At the MS-PBEl level, ordered Mg0.4Cd0.2Zn0.4Te (I-4m2) shows a direction-averaged hole mass m_h (harmonic mean) of 0.334 m_e.
At the DFT-r2SCAN level, MgHfRhPt (F-43m) shows a g(E_F) of 0.59 per eV per atom.
At the DFT-r2SCAN level, HfZrNbAu (P4mm) shows a CIELAB lightness L* of 79, a color coordinate a* of 1, a CIELAB b* of 5 and a C*_ab of 5.
According to DFT-r2SCAN, the ordered Hg0.2Cd0.8O(110) surface (I4/m) (a half layer of HgO termination above CdO) has a mean tensile surface stress (τ_11 + τ_22)/2 of 2.0 N/m.
At the r2SCAN+rVV10 level, C3H4N6O4 (Pna2_1) shows an energy separation between the two highest valence bands of 0.00 eV.
At the DFT-HSE06 level, Ni3C (R-3c) (+2.4% biaxial strain in the (0001) plane) (remark: without LO-TO splitting) shows a highest phonon wavenumber at q = 0 (without LO–TO splitting) of 690 cm⁻¹.
According to r2SCAN-L, β-WB (Cmcm) (uniaxial [010] strain of +2.4%, laterally clamped) has an average DOS within approximately ±0.2 eV of the Fermi level of 0.424 states/eV per atom, a mean carrier speed at the Fermi energy of 6.373 10⁵ m/s, a ΔE vs. the undeformed cell of 8.433 meV/atom and a σ_uniaxial (tensile > 0) of 11.10 GPa.
According to DFT-r2SCAN, HfNb2Ir (F-43m) has a CIELAB lightness L* of 82, a color coordinate a* of 0.00, a CIELAB b* of -2 and a C*_ab of 2.